Simulation summary

- LaScS3 (space group Pnma), at 600 K: r²SCAN 50% thermal conductivity accumulation frequency 47 cm-1, 90% thermal conductivity accumulation frequency 225 cm-1
- Cs2Zn3S4 (space group Ibam, No. 72), electron carriers: r²SCAN+SOC maximum power factor divided by relaxation time at 300 K 5.9 ×10¹⁰ W/(m K² s), maximum power factor divided by relaxation time at 600 K 19 ×10¹⁰ W/(m K² s), maximum power factor divided by relaxation time at 900 K 35 ×10¹⁰ W/(m K² s)